DFT results

With r2SCAN, we obtain for tetragonal NiPt6Au intermetallic (space group P4/mmm, No. 123) a unit-cell volume (Z = 1) of 120.4 Å³.